Compound  Theory  Remark  Result
In0.5Ga0.5As/Al0.25Ga0.75As0.75Sb0.25 on In0.25Al0.75As(001)  HSE06 + SOC  -  conduction band step from the first layer to the second layer 0.531 eV; valence band step from the second layer to the first layer -0.0659 eV; calculated energy gap of the first layer 0.727 eV; calculated energy gap of the second layer 1.19 eV
AlSb/InAs0.875P0.125 heterojunction, pseudomorphic on Al0.5625Ga0.4375Sb(110)  HSE06 + SOC  -  conduction band step from the first layer to the second layer -1.461 eV; valence band step from the second layer to the first layer 0.202 eV; calculated energy gap of the first layer 1.500 eV; calculated energy gap of the second layer 0.241 eV
GaAs0.3125Sb0.6875/AlAs on In0.24Ga0.76As(001)  HSE06 + SOC  -  conduction band step from the first layer to the second layer -0.161 eV; valence band step from the second layer to the first layer 1.28 eV; calculated energy gap of the first layer 0.729 eV; calculated energy gap of the second layer 1.85 eV
AlAs/GaAs0.5625P0.4375 heterojunction, pseudomorphic on GaAs0.8125P0.1875(001)  HSE06 + SOC  -  conduction band step from the first layer to the second layer 0.269 eV; valence band step from the second layer to the first layer -0.395 eV; calculated energy gap of the first layer 1.91 eV; calculated energy gap of the second layer 1.78 eV
CaZrO3/SrTiO3 on CaZrO3(001)  a dielectric-dependent hybrid + SOC  this method failed a lab check: barrier for electrons  conduction band step from the first layer to the second layer -2.022 eV
GaAs/In0.1875Ga0.8125P heterojunction, pseudomorphic on GaAs(001)  HSE06 + SOC  -  conduction band step from the first layer to the second layer 0.190 eV; valence band step from the second layer to the first layer 0.354 eV; calculated energy gap of the first layer 1.304 eV; calculated energy gap of the second layer 1.849 eV
In0.125Al0.25Ga0.625As0.5625Sb0.4375/In0.5625Al0.4375As heterojunction, pseudomorphic on In0.5625Al0.4375As(001)  HSE06 + SOC  -  conduction band step from the first layer to the second layer -0.182 eV; valence band step from the second layer to the first layer 0.505 eV; calculated energy gap of the first layer 0.963 eV; calculated energy gap of the second layer 1.286 eV
GaAs/Al0.1875Ga0.8125As on Al0.3125Ga0.6875As(001)  HSE06 + SOC  -  conduction band step from the first layer to the second layer 0.119 eV; valence band step from the second layer to the first layer 0.115 eV; calculated energy gap of the first layer 1.293 eV; calculated energy gap of the second layer 1.526 eV
In0.8125Ga0.1875As/In0.1875Al0.8125As0.75Sb0.25 heterojunction, pseudomorphic on InP(001)  HSE06 + SOC  -  conduction band step from the first layer to the second layer 1.02 eV; valence band step from the second layer to the first layer 0.194 eV; calculated energy gap of the first layer 0.421 eV; calculated energy gap of the second layer 1.63 eV
GaAs0.3125Sb0.6875/In0.375Al0.625As on InP(001)  HSE06 + SOC  -  conduction band step from the first layer to the second layer 0.076 eV; valence band step from the second layer to the first layer 0.883 eV; calculated energy gap of the first layer 0.652 eV; calculated energy gap of the second layer 1.611 eV
InAs/AlAs0.1875Sb0.8125 heterojunction, pseudomorphic on InAs(110)  HSE06 + SOC  -  conduction band step from the first layer to the second layer 1.319 eV; valence band step from the second layer to the first layer -0.123 eV; calculated energy gap of the first layer 0.300 eV; calculated energy gap of the second layer 1.496 eV